Calculated properties

La4Sn in Imma by DFT-r2SCAN -> energy above hull 69 meV/atom, cohesive energy 4.17 eV/atom, states at Fermi level 1.17 per eV per atom, unenhanced Sommerfeld coefficient 13.80 mJ/(mol K²), density 6.92 g/cm³, formation energy with spin-orbit coupling -0.374 eV/atom